Simulation summary

Ti4TeO11 (P-1)
functional: HSE06
total magnetization per formula unit: 0.00 μB

GdCo2B2 (I4/mmm)
functional: r2SCAN
net magnetic moment: 7.08 μB per formula unit

MnCuF6 (R-3)
functional: PBEsol
remark: not the ground state
total magnetic moment: 4.0 μB per formula unit

NiPt2Al3 (P-3m1)
functional: r2SCAN
total magnetic moment: 0.00 μB/formula unit

Cu2MnSiSSe3 (Cm)
functional: LDA
remark: another spin order may be lower
magnetic moment per formula unit: 5.00 μB

Zn3TiO5 (Pmn21)
functional: r2SCAN
total magnetic moment: 0.00 μB per formula unit

Mo3MnGa2C2 (P3m1)
functional: PBEsol
total spin moment: 1.68 μB per formula unit

Mn2C (Pnnm)
functional: v2-sregTM
total spin moment: 3.88 μB per formula unit

hexagonal FeTe
functional: PBE
remark: other calculations of this phase find no net moment
magnetic moment: 1.88 μB per formula unit

In3I2Br (Cmcm)
functional: r2SCAN
magnetic moment: 0.00 μB/formula unit

FeCu3 (P-6m2)
functional: r2SCAN
magnetic moment: 2.86 μB per formula unit

Cu5ZnGe6O18 (P2/m)
functional: r2SCAN
magnetic moment: 0.00 μB per formula unit

Cu2GaAlSe4 (I-42m)
functional: r2SCAN
magnetic moment: 0.00 μB/formula unit

VFe2C (Pna21)
functional: BEEF-vdW
remark: another spin order may be lower
total magnetic moment: 1.66 μB per formula unit

KIn4Cl5 (Immm)
functional: r2SCAN+rVV10
total magnetic moment: 0.00 μB per formula unit

β-Cr2N (P-31m)
functional: PBE
magnetic moment: 0.00 μB/formula unit

Co2Zn2Ga (P4/mbm)
functional: r2SCAN
magnetic moment per formula unit: 0.00 μB

AlInGa2Cu2O8 (Pm)
functional: HSE03
remark: another spin order may be lower
magnetic moment: 2.00 μB per formula unit

Nd(CN2)F (P-6m2)
functional: r2SCANh
remark: 4f moments left out
magnetic moment: 0.00 μB/formula unit

Pr2CuO4 (I4/mmm)
functional: PBEsol
remark: other calculations of this phase find no net moment
total magnetic moment: 3.50 μB/formula unit

Mn3FeSb4 (Cmce)
functional: r2SCAN
magnetic moment: 13.75 μB/formula unit

YPdGe (Imm2)
functional: r2SCAN
magnetic moment: 0.00 μB/formula unit

NF3·HF (Cm)
functional: r2SCANh
total magnetic moment: 0.00 μB per formula unit

Ti3GeC (Cmcm)
functional: r2SCAN
total magnetic moment per formula unit: 0.00 μB

InGa4As4P (I-4)
functional: r2SCAN
total spin moment: 0.00 μB/formula unit

ZrMoC2 (P63/mmc)
functional: r2SCAN
net moment per formula unit: 0.00 μB

Ni2PdBe2 (I4/mmm)
functional: r2SCAN
net moment: 0.00 μB/formula unit

GaVSe4 (P21212)
functional: HSE06
remark: another spin order may be lower
magnetic moment: 1.33 μB per formula unit

FeNpTiO6 (P42nm)
functional: r2SCAN+U
magnetic moment: 0.00 μB/formula unit

MnMoGa2 (P21/m)
functional: WC
remark: another spin order may be lower
magnetic moment per formula unit: 2.39 μB

BiVSe4 (P-6m2)
functional: PBE+D3(BJ)
remark: another spin order may be lower
magnetic moment per formula unit: 0.99 μB

RbCoGaF6 (P312)
functional: PBEsol
remark: another spin order may be lower
total magnetic moment: 3.00 μB/formula unit